When the tantalum vanadium tungsten silicide TaV2W2Si10 in P6_222, hexagonal is calculated with r2SCAN, from the optical spectrum, the plasma energy of the free electrons is 1.86 eV.